Q: What does PET-MAD-S 1.6 (machine-learned potential) give for monoclinic Zn2ZrF8 [C2/m]?
A: The volume of the conventional unit cell is 279.8 Å³ and the number of atoms in the cell is 22.

Q: What does PET-OMAD-S (machine-learned potential) give for delafossite PdCoO2?
A: The conventional cell volume (hexagonal axes) is 120.8 Å³ and the number of atoms in the cell is 12.

Task: estimate the r2SCAN result for monoclinic Ni3Cu [C2/m].
Answer: unit cell volume 85.76 Å³, number of formula units Z 2 and volume per atom 10.72 Å³

Q: What does BLYP give for cubic WPtAgAl [F-43m]?
A: The unit cell volume (Z = 4) is 266.3 Å³.

Task: estimate the r2SCAN result for trigonal CsSr2GdSn12O16 [P3].
Answer: unit-cell volume 612.8 Å³ and number of atoms in the cell 32

Q: What does r2SCAN give for tetragonal ScCo4Ge2 [P42/mnm]?
A: The cell volume V (14 atoms) is 187.2 Å³.

Q: What does LDA give for HfCo2Ga [Pm-3m] (remark: doubtful)?
A: The cell volume is 206.9 Å³, the number of atoms in the cell is 16 and the volume per atom is 12.93 Å³.

Q: What does PET-MAD-S 1.6 (machine-learned potential) give for rhombohedral Pb4CdS5 [R-3m]?
A: The conventional cell volume (hexagonal axes) is 759.7 Å³, the number of formula units Z is 3 and the volume per atom is 25.32 Å³.

Task: estimate the r2SCAN+rVV10 result for Fe4Br3F5 [P1].
Answer: conventional cell volume (Z = 1) 221.0 Å³ and volume per atom 18.42 Å³

Task: estimate the PBEsol result for cubic YRh3C [Pm-3m].
Answer: cell volume V (5 atoms) 70.02 Å³ and volume per atom 14.00 Å³

Task: estimate the PBEsol result for tetragonal FeIr2Al4 [I4/mmm].
Answer: unit-cell volume (Z = 2) 199.7 Å³

Q: What does PET-OMat-S (machine-learned potential) give for tetragonal Na2BaSiSe4 [I-42m]?
A: The volume of the unit cell is 463.9 Å³ and the number of formula units Z is 2.

Task: estimate the SCAN result for tetragonal TiVAs [P4/nmm].
Answer: cell volume (Z = 2) 94.16 Å³

Task: estimate the r2SCAN result for trigonal YHfGe2N5 [P3m1].
Answer: volume of the unit cell 108.5 Å³, number of formula units Z 1 and volume per atom 12.05 Å³

Q: What does SevenNet-l3i5+D3(BJ) (machine-learned potential) give for chalcopyrite silver indium telluride?
A: The volume of the conventional unit cell is 534.9 Å³ and the number of atoms in the cell is 16.

Task: estimate the r2SCAN result for Zn4HfN4 [Pnma].
Answer: volume of the conventional unit cell (Z = 4) 433.1 Å³

Task: estimate the MACE-MPA-0 (machine-learned potential) result for thenardite (Na2SO4) [Fddd].
Answer: volume of the conventional unit cell (56 atoms) 745.5 Å³

Q: What does PET-OMat-S (machine-learned potential) give for hexagonal Ta2Nb2MoP5 [P-6m2]?
A: The volume of the unit cell is 314.8 Å³, the number of atoms in the cell is 20 and the volume per atom is 15.74 Å³.

Q: What does r2SCAN+rVV10 give for monoclinic Ba6GeS2Cl3 [C2/m]?
A: The cell volume V is 810.7 Å³ and the number of atoms in the cell is 24.

Q: What does r2SCAN+D4 give for rhombohedral Ge2AsTe3Cl [R-3m]?
A: The unit cell volume (hexagonal axes, 42 atoms) is 1144 Å³ and the volume per atom is 27.25 Å³.

Q: What does PBEsol give for cubic CoCuAl2 [Fm-3m]?
A: The cell volume V (16 atoms) is 192.5 Å³.

Task: estimate the PBEsol result for rhombohedral InAlN2 [R-3m].
Answer: unit cell volume (hexagonal axes) 125.0 Å³ and number of formula units Z 3

Task: estimate the PBE result for rhombohedral ordered Ge1.5Si1.5N4 [R-3m].
Answer: conventional cell volume (hexagonal axes) 391.6 Å³ and number of atoms in the cell 42

Task: estimate the r2SCAN+D3(BJ)-ATM result for tetragonal NaInSe2 [I-42d].
Answer: unit cell volume 474.4 Å³, number of atoms in the cell 16 and volume per atom 29.65 Å³

Q: What does PET-OMat-S+D3(BJ) (machine-learned potential) give for orthorhombic K2AgSb [Cmcm]?
A: The unit cell volume (Z = 4) is 526.6 Å³.

Task: estimate the PBEsol+D3(BJ) result for fluorite-type magnesium fluoride [Fm-3m].
Answer: volume of the conventional unit cell 119.3 Å³, number of formula units Z 4 and volume per atom 9.938 Å³

Task: estimate the r2SCAN result for Na3Zn2PtO6 [C2/m].
Answer: volume of the conventional unit cell 259.9 Å³ and number of atoms in the cell 24

Q: What does HISS give for tetragonal ScCoSi [P4/nmm]?
A: The cell volume V (Z = 2) is 89.30 Å³.

Task: estimate the HSE06 result for Ag2Ga2S3O [C2].
Answer: unit cell volume 313.4 Å³ and number of atoms in the cell 16

Q: What does PET-OMat-S (machine-learned potential) give for monoclinic Y6Sb3AsSe2 [C2]?
A: The unit cell volume (Z = 2) is 650.6 Å³ and the volume per atom is 27.11 Å³.

Q: What does PBEsol give for Cs2LiGaF6 [Fm-3m]?
A: The conventional cell volume is 611.7 Å³ and the number of formula units Z is 4.

Q: What does r2SCAN give for tetragonal LuZnSn2 [P4/nmm]?
A: The volume of the conventional unit cell (8 atoms) is 178.1 Å³.